First-principles data

## NiAs-type ScTe (space group P63/mmc, hexagonal)
Eliashberg theory (on r²SCAN's linear response, with PBEsol's spin-orbit correction) results
Sommerfeld coefficient γ (r2SCAN, SOC-corrected where applicable): 4.24 mJ/(mol K²)
Tc (anisotropic Eliashberg, r2SCAN, any SOC correction included): 0.0 K
electron-phonon coupling strength from r²SCAN with any correction for spin-orbit interaction: 0.34
isotropic Eliashberg Tc (r2SCAN, SOC-corrected where applicable): 0.0 K
electron–phonon coupling constant times mean square phonon energy: 105 meV²
logarithmic average phonon frequency ω_log in r2SCAN, including any spin-orbit correction: 14.7 meV

## orthorhombic Dy3CuO (space group Cmcm, orthorhombic)
r²SCAN with the coupling to phonons results
Sommerfeld coefficient γ (r2SCAN, SOC-corrected where applicable): 10.37 mJ/(mol K²)

## tetragonal In4SbSe3 (space group I4/mmm, tetragonal)
Eliashberg theory (on r²SCAN's linear response, with PBEsol's spin-orbit correction) results
Sommerfeld coefficient γ (r2SCAN, SOC-corrected where applicable): 11.57 mJ/(mol K²)
Tc (anisotropic Eliashberg, r2SCAN, any SOC correction included): 4.2 K
electron-phonon coupling constant: 0.79
isotropic Migdal–Eliashberg critical temperature: 4.1 K
r2SCAN Fermi-surface spread of the superconducting gap Δk, including any spin-orbit correction: 34 %
r2SCAN London penetration depth λL in the clean limit, including any SOC correction: 49 nm